Simulation summary

With r²SCAN, we obtain for In6 Pd2 Rh1 (P$\bar{3}$m1) a ρλ along the worst axis of 10.6 ×10⁻¹⁶ Ω m².
Calculations on Fe1 La1 O6 Sr1 V1 (P1) with r²SCAN+U yield a separation of the two highest valence bands in the VBM spin channel of 0.06 eV.
With r²SCAN, we obtain for the (0001) surface of KBaAu4 (P6/mmm) a γ$_{surf}$ of 0.4 J/m².
With r²SCAN+rVV10, we obtain for Cs4 Dy1 Pr3 S8 (R$\bar{3}$m) a Dy–S nearest-neighbor distance of 2.79 angstrom, a Pr–S nearest-neighbor distance of 2.87 angstrom and a Cs–S nearest-neighbor distance of 3.47 angstrom.
With r²SCAN, we obtain for Au1 Ge4 La2 Zn3 (P$\bar{4}$m2) a DOS at the Fermi level (SOC included) of 0.19 per eV per atom.
Calculations on CuTaS3 (Pnma) with r²SCAN yield a mass-specific isochoric heat capacity at 298 K of 0.327 J g⁻¹ K⁻¹.
Calculations on the $\mathrm{Na_{i}}$–$\mathrm{C_{Si}}$ complex in low quartz (silicon dioxide) with HSE (remark: the host may rearrange around C_Si–Na_i(-1); C_Si–Na_i can rearrange into a lower defect) yield a total magnetic moment in charge state -1 of 0 μB.
Calculations on Ca2 Mg1 O6 Ru1 (P2$_1$/c) with r²SCAN yield an rms displacement of Ca along the a axis at 298 K of 0.087 angstrom, a Ca rms displacement from equilibrium along b, ⟨u_b²⟩^(1/2), at 298 K of 0.083 angstrom, a u$_{rms}$,∥c(Ca, 298 K) of 0.087 angstrom, an rms displacement of Mg along the a axis at 298 K of 0.071 angstrom, a Mg rms displacement from equilibrium along b, ⟨u_b²⟩^(1/2), at 298 K of 0.070 angstrom and a u$_{rms}$,∥c(Mg, 298 K) of 0.069 angstrom.
Calculations on La2 O5 Zn2 (Cc) with r²SCAN yield a V/N of 14 Å³/atom.
With r²SCAN, we obtain for Mg1 Se2 (Pnnm) (at 300 K) an intragranular κ$_{lat}$ along the a axis (grain size 100 nm) of 4.2 W/(m·K), a κ$_L$ along b in a single 100 nm grain of 3.7 W/(m·K) and an intragranular κ$_{lat}$ along the c axis (grain size 100 nm) of 6.3 W/(m·K).
Calculations on Ba1 Cu1 La1 Te3 (Pnma) with r²SCAN+rVV10 yield a centre of gravity of the occupied Cu 3d states with respect to the top of the valence band of -1.85 eV, a 5s orbital population per Te atom (occupied states) of 1.8, a centre of gravity of the occupied Te 5s states with respect to the top of the valence band of -10.51 eV, a 5p orbital population per Te atom (occupied states) of 4.9 and a centre of gravity of the occupied Te 5p states with respect to the top of the valence band of -2.16 eV.
Calculations on the point defect $\mathrm{La_{Y}}$ (next to 6 Se) in S1 Se3 Y4 (Pm$\bar{3}$m) (1 in 16) with r²SCAN (remark: doubtful: the average over energy may be far from the value at the Fermi level itself, and can even change the other way) yield a density of electronic states g(E) within roughly 0.4 eV on either side of the Fermi level of 0.494 states/eV per atom.